Computed values

formula, space group, functional, palladium electric field gradient (Vzz) [×10²¹ V/m²], asymmetry parameter of the electric field gradient at Pd, magnitude of CQ(Pd) [MHz], highest nuclear quadrupole resonance frequency of palladium [MHz]
MnFePd4Ga2, "P4/mmm, #123", r2SCAN, 0.80, 0.65, 12.7, 3.57